Computed values

Task: estimate the HSE06 hybrid DFT result for Pd2Ga3 (P-3m1).
Answer: volume of the unit cell (Z = 1) 81.26 Å³

Q: What does MACE-MPA-0 (machine-learned potential) give for Cu2ZnPbSe4 (I-42m)?
A: The unit-cell volume (Z = 2) is 395.8 Å³.